Calculated properties

La2ScSi2 [Immm] by r²SCAN → theoretical energy band gap 0.0 eV
CaMgAgGaSe4 [I-4] by SOGGA → average volume per atom 27 Å³ per atom
Li3Pt2As [I41/amd] by r²SCAN → d_NN(Li–Pt) 2.58 angstrom, d_NN(Pt–As) 2.58 angstrom, minimum Li–Li interatomic distance 2.59 angstrom
CaPdO3 [Cmcm] by HSE06 → theoretical lowest direct bandgap 2.51 eV, theoretical E_g (with SOC) 2.50 eV
Au-Ni-In compound Au3Ni2In [P-6m2] by r²SCAN → softest optical mode frequency at q = 0 (negative if unstable) 31.46 1/cm
lead platinum oxide (PbPtO2) [Imma] by r²SCAN → m*_DOS (electrons) 2.1 m₀, effective density of states for electrons at room temperature 7.4e+19 cm^-3, spacing of the two lowest CBs 0.43 eV, hole effective mass m_p* 0.37 m₀, m_dh* 0.36 m₀, effective valence band density of states (300 K) 5.3e+18 cm^-3
Ag2SiO3(O2) [P2_1] by r²SCAN → average volume per atom 13 Å³ per atom
NaFeH3 [P63/mmc], (11-20) surface, 5.0 Å film by r²SCAN → net magnetization 0.4 μB per atom
yttrium zirconium oxide (Y4Zr3O12) [P-1], Vac_{Y}, lattice site 2i, frac. coords [0.3, 0.13, 0.61] by r2SCAN with HSE06 band edges (remark: further charges may be stable) → unpaired-electron count n_unp at a net charge of +3 0.00, unpaired-electron count n_unp at a net charge of +2 1, unpaired-electron count n_unp at a net charge of +1 0.00, unpaired-electron count n_unp at a net charge of 0 1, unpaired-electron count n_unp at a net charge of -2 1, unpaired-electron count n_unp at a net charge of -3 0.00
melt-quenched amorphous Si0.5Al0.37Ca0.13O1.44N0.16 by r²SCAN (remark: a learned potential made the glass) → static dielectric constant ε_0 7.565
barium titanium oxide (Ba4Ti3O10) [Fmm2], O_{i}, in the growth regime where the defect forms most readily by r2SCAN with HSE06 band edges → defect formation energy of the -2 charge state for E_F at the valence band edge 6.48 eV
La4As2TeS [Imma] by r2SCAN+rVV10 → La 5d orbital occupancy per atom 2.0, La 4f orbital occupancy per atom 0.2, centre of gravity of the occupied La 4f states with respect to the Fermi energy -2.28 eV, As 4s orbital occupancy per atom 1.5, centre of gravity of the occupied As 4s states with respect to the Fermi energy -10.54 eV, As 4p orbital occupancy per atom 3.7
tau-MnAl(101), outermost layer MnAl, subsurface MnAl by r²SCAN → mean in-plane tensile surface stress 0.4 N/m
magnesium bromide (MgBr2) [P-3m1] by HSE06 → theoretical energy band gap 5.8 eV [observed: band gap 8.2 eV]
potassium gadolinium manganese selenide (KGdMnSe3) [Cmcm] by r2SCAN+rVV10 → m*_h,b 1.2 m₀, c-axis hole mass m_h,c 3.8 m₀, hole effective mass along [100] 5.4 m₀
C16H12CuN4O4 [C2/c] by r2SCAN+rVV10 → incompressibility 11 GPa
ZrSiO4 [I4_1/amd], hole carriers by PBEsol on HSE06 bands (remark: Along at least one direction, the mobility isn't converged) → conductivity effective mass m*_a (300 K) 1.8 m₀, conductivity effective mass m*_σ along c (T = 300 K) 6.3 m₀
LiCrGe2O6 pyroxene by r2SCAN+U → J_s 0.32 T
Sc-Ti compound Sc3Ti4 [P6_3/m] by r²SCAN → average volume per atom 20 Å³ per atom
sodium cobalt sulfide (Na2CoS2) [Ibam] by r²SCAN → modulus of rigidity (G) 16.2 GPa, Young's modulus 42.5 GPa, Poisson's coefficient ν 0.31, density ρ 2.78 g cm⁻³, hydrostatic bulk modulus 37.1 GPa, elastic anisotropy (universal index) 0.42
In4N2PAs [P3m1] by PBEsol → average volume per atom 21 Å³ per atom
BaCu2SnGe [I4mm], -1.2% biaxial strain in the (001) plane by HSE06 → average volume per atom 22 Å³ per atom
chromium platinum phosphide (Cr2Pt8P) [P4/mmm] by r²SCAN → net magnetization 0.6 μB per atom
AgGaIBr3 [P1] by r2SCAN+rVV10 → Ag 4d orbital occupancy per atom 9.9, DOS-weighted average of E − E_VBM over occupied Ag 4d states -2.04 eV, Ga 4s orbital occupancy per atom 1.0, DOS-weighted average of E − E_VBM over occupied Ga 4s states -7.33 eV, Ga 4p orbital occupancy per atom 1.7, I 5p orbital occupancy per atom 5.2